Simulation summary

Q: What does HSE06+SOC give for free carriers (electrons) in ordered Hf0.5Zr0.5O2 (P-4m2, No. 115)?
A: The Seebeck coefficient at 300 K (doping 1e+18 per cm³) is -496 μV/K, the Seebeck coefficient at 300 K (doping 1e+19 per cm³) is -301 μV/K, the Seebeck coefficient at 300 K (doping 1e+20 per cm³) is -129 μV/K and the Seebeck coefficient at 300 K (doping 1e+21 per cm³) is -77 μV/K.

Task: estimate the r2SCAN meta-GGA result for LiAuGa2S4 (I-4, No. 82).
Answer: hole mass (in the ab plane) 2.0 m_e and hole mass (along c) 4.2 m_e

Q: What does r²SCAN+rVV10 give for Sr2GeAsP (P2_1/m, No. 11)?
A: The plasma frequency is 3.10 eV, the rms Fermi velocity is 6.01 ×10⁵ m/s, the resistivity times mean free path is 34.3 ×10⁻¹⁶ Ω m², the lowest plasma frequency is 0.77 eV, the highest plasma frequency is 5.00 eV and the resistivity times mean free path along best axis is 14.1 ×10⁻¹⁶ Ω m².

Task: estimate the r2SCAN meta-GGA result for Eu2IrGa3 (P6_3/mmc, No. 194).
Answer: mean on site force constant (Eu) 82 N/m, mean on site force constant (Ir) 119 N/m and mean on site force constant (Ga) 94 N/m

Q: What does SG4 give for C22H18O2 (P-1) (at 1 GPa) (remark: doubtful)?
A: The hole mass (harmonic mean over directions) is 3.487 m_e.

Task: estimate the BLYP result for La2Ni3ZnSb4 (P-4m2, No. 115) (uniaxial strain ε = -0.5% along [110]) (remark: doubtful: the average over energy may be far from the value at the Fermi level itself, and can even change the other way).
Answer: density of states within about 0.2 eV of the Fermi level 0.406 states/eV per atom

Q: What does r2SCAN meta-GGA give for bixbyite Al2O3?
A: The bulk over shear modulus is 1.65, the longitudinal sound speed is 10.5 km/s, the transverse sound speed is 6.06 km/s, the mean sound speed is 6.73 km/s, the Debye temperature is 972 K and the minimum lattice thermal conductivity is 3.0 W/(m K).
Experimentally, Al2O3 (corundum, R-3c) has a transverse speed of sound of 6.4 km/s. Experimentally, Al2O3 (phase not stated) has a longitudinal speed of sound of 10.52 km/s (approximate) and a Debye temperature of 1042 K (298 K, from elastic constants).

Task: estimate the r²SCAN+rVV10 result for Cs2La2PaS6 (C2/m, No. 12).
Answer: electron density of states mass 1.5 m_e, effective density of conduction states at 300 K 4.7e+19 per cm³, distance to the next conduction band of its spin 0.00 eV, distance to the conduction bottom of the other spin 0.07 eV, hole density of states mass 10 m_e and effective density of valence states at 300 K 8.3e+20 per cm³